Calculated properties

* Ba2InSbSe5 (No. 36): r2SCAN+rVV10 conventional cell volume (36 atoms) 1081 Å³